RuMnBi2O8 (Cmmm) (T = 600 K) was studied in r2SCAN+U (remark: metallic, and in good metals electrons carry most of the heat; the lattice part leaves out scattering by electrons, so may be too high), where its lattice thermal conductivity (kL) equals 3.9 W m-1 K-1, its kL (no isotope scattering) equals 4.0 W m-1 K-1, its lattice thermal conductivity including grain-boundary scattering (100 nm grains) equals 3.2 W m-1 K-1, its lattice contribution to the thermal diffusivity equals 1.3 mm²/s, its CV equals 3.14 MJ/(m³ K) and its anharmonic linewidth/frequency (heat-capacity-weighted, %) equals 5.8. silica (SiO2) (I-43m) (T = 300 K) was studied in r²SCAN, where its lattice thermal conductivity (kL) equals 2.8 W m-1 K-1, its kL (no isotope scattering) equals 2.8 W m-1 K-1, its lattice contribution to the thermal diffusivity equals 2.1 mm²/s and its CV equals 1.31 MJ/(m³ K). As measured, SiO2 (amorphous, vitreous silica) has a thermal conductivity of 1.38 W/(m K) (298 K). Within r2SCAN+rVV10, C8H10O8P2U (P2_1/c) (T = 300 K) is found to have a lattice thermal conductivity (kL) of 1.2 W m-1 K-1, a kL (no isotope scattering) of 1.2 W m-1 K-1, a lattice thermal conductivity including grain-boundary scattering (100 nm grains) of 1.1 W m-1 K-1, a lattice contribution to the thermal diffusivity of 0.69 mm²/s, a CV of 1.72 MJ/(m³ K) and an anharmonic linewidth/frequency (heat-capacity-weighted, %) of 6.7. Within r²SCAN, high-pressure clinoenstatite (magnesium metasilicate) (C2/c) (T = 300 K) is found to have a lattice thermal conductivity (kL) of 12 W m-1 K-1, a kL (no isotope scattering) of 13 W m-1 K-1, a lattice thermal conductivity including grain-boundary scattering (100 nm grains) of 8.3 W m-1 K-1, a lattice contribution to the thermal diffusivity of 4.7 mm²/s, a CV of 2.64 MJ/(m³ K) and an anharmonic linewidth/frequency (heat-capacity-weighted, %) of 0.97. In the lab, MgSiO3 (enstatite, Pbca) shows a thermal conductivity of 4.47 W/(m K) (293 K). barium diselenide (BaSe2) (C2/c) (T = 300 K) was studied in r2SCAN+rVV10, where its a-axis lattice thermal conductivity equals 1.5 W m-1 K-1, its κ_lat (b axis) equals 1.7 W m-1 K-1 and its lattice part of the thermal conductivity along c equals 1.9 W m-1 K-1. MgZn2S3 (Imm2) (at 300 K) was studied in r²SCAN, where its a-axis lattice thermal conductivity equals 19 W m-1 K-1, its κ_lat (b axis) equals 16 W m-1 K-1 and its lattice part of the thermal conductivity along c equals 17 W m-1 K-1. Within r²SCAN, BeIn2S4 (I-42m) (at 600 K) is found to have an a-axis lattice thermal conductivity of 5.0 W m-1 K-1, a κ_lat (b axis) of 5.0 W m-1 K-1 and a lattice part of the thermal conductivity along c of 5.0 W m-1 K-1. parakeldyshite (Na2ZrSi2O7) (P-1) (at 300 K) was studied in r²SCAN, where its a-axis lattice thermal conductivity equals 2.1 W m-1 K-1, its κ_lat (b axis) equals 1.9 W m-1 K-1 and its lattice part of the thermal conductivity along c equals 1.8 W m-1 K-1. Within r²SCAN, molybdenum dinitride (MoN2) (P-6m2) (T = 300 K) is found to have an a-axis lattice thermal conductivity of 140 W m-1 K-1, a κ_lat (b axis) of 140 W m-1 K-1 and a lattice part of the thermal conductivity along c of 180 W m-1 K-1. tapiolite iron(II) tantalate (T = 300 K) was studied in r2SCAN+U, where its a-axis lattice thermal conductivity equals 6.9 W m-1 K-1, its κ_lat (b axis) equals 6.9 W m-1 K-1 and its lattice part of the thermal conductivity along c equals 5.9 W m-1 K-1. Ba2SeF2 (I4/mmm) (T = 600 K) was studied in r2SCAN+rVV10, where its a-axis lattice thermal conductivity equals 2.3 W m-1 K-1, its κ_lat (b axis) equals 2.3 W m-1 K-1 and its lattice part of the thermal conductivity along c equals 1.3 W m-1 K-1. HgMgSi2P4 (I-4) (T = 300 K) was studied in r²SCAN, where its lattice thermal conductivity (kL) equals 7.2 W m-1 K-1, its kL (no isotope scattering) equals 7.3 W m-1 K-1, its lattice thermal conductivity including grain-boundary scattering (100 nm grains) equals 3.3 W m-1 K-1, its lattice contribution to the thermal diffusivity equals 4.3 mm²/s, its CV equals 1.66 MJ/(m³ K) and its anharmonic linewidth/frequency (heat-capacity-weighted, %) equals 1.2.